{"formula": "Mo(110) deposited on Mo-terminated Mo3Si(001)", "xc": "r²SCAN+rVV10", "work of separation [J m⁻²]": 4.40, "adhesion work (no more than twice the surface energy of the metal) [J m⁻²]": 4.40, "contact angle [degrees]": 72, "interface distance d_int [Å]": 1.81}
{"formula": "Mo(110) on NbC(110) (rock salt structure)", "xc": "r²SCAN+rVV10", "work of separation [J m⁻²]": 4.84, "adhesion work (no more than twice the surface energy of the metal) [J m⁻²]": 4.84, "contact angle [degrees]": 64.3, "interface distance d_int [Å]": 1.48}
{"formula": "SrTiO3(110) [Pm-3m] deposited on Ca3GeO(121) [Imma]", "xc": "r²SCAN+rVV10", "work of separation [J m⁻²]": 1.09, "shortest nearest-neighbour distance across the interface [Å]": 2.28}
{"formula": "Ti3SiC2(0001) [P63/mmc] deposited on Bi4Se3(0001) [R-3m]", "xc": "r²SCAN+rVV10", "work of separation [J m⁻²]": 3.20, "shortest nearest-neighbour distance across the interface [Å]": 2.48, "work function difference (Ti3SiC2 minus Bi4Se3) [eV]": -0.22}
{"formula": "PdSi(011) [Pnma] deposited on AlB2(0001) [P6/mmm]", "xc": "r²SCAN+rVV10", "work of separation [J m⁻²]": 2.17, "shortest nearest-neighbour distance across the interface [Å]": 1.97, "work function difference (PdSi minus AlB2) [eV]": -1.20}
{"formula": "Ag(001) deposited on tetragonal zirconia-type HfO2(101)", "xc": "r²SCAN+rVV10", "remark": "this method failed a lab check: a work of adhesion's change between two substrates", "work of separation [J m⁻²]": 0.730, "adhesion work (no more than twice the surface energy of the metal) [J m⁻²]": 0.734, "contact angle [degrees]": 116}
{"formula": "Fm-3m BaTe(100) on I-42d CuGaTe2(110)", "xc": "r²SCAN+rVV10", "work of separation [J m⁻²]": 0.34, "shortest nearest-neighbour distance across the interface [Å]": 2.67, "interfacial dipole energy [eV]": -1.15}
{"formula": "ZnF2(100) [P42/mnm] deposited on MgSb2O6(100) [P42/mnm]", "xc": "r²SCAN+rVV10", "work of separation [J m⁻²]": 2.27, "shortest nearest-neighbour distance across the interface [Å]": 1.92, "interfacial dipole energy [eV]": -0.367}
{"formula": "SmSF(001) [P4/nmm] deposited on GaAs(110) [F-43m]", "xc": "r²SCAN+rVV10", "work of separation [J m⁻²]": 0.695, "shortest nearest-neighbour distance across the interface [Å]": 2.48, "interfacial dipole energy [eV]": -0.236}
{"formula": "Ag3Sn(100) [Pmmn] deposited on Ta3I7(110) [Cmce]", "xc": "r²SCAN+rVV10", "remark": "this method failed a lab check: work of separation", "work of separation [J m⁻²]": 0.256}
{"formula": "Sb(0001) on CdF2(110) (fluorite structure)", "xc": "r²SCAN+rVV10", "remark": "this method failed a lab check: a work of adhesion's change between two substrates", "work of separation [J m⁻²]": 0.55, "adhesion work (no more than twice the surface energy of the metal) [J m⁻²]": 0.55}
{"formula": "I4/mcm TiSb2(110) on Fm-3m HfN(100)", "xc": "r²SCAN+rVV10", "work of separation [J m⁻²]": 1.64, "shortest nearest-neighbour distance across the interface [Å]": 2.95, "work function difference (TiSb2 minus HfN) [eV]": 2.80}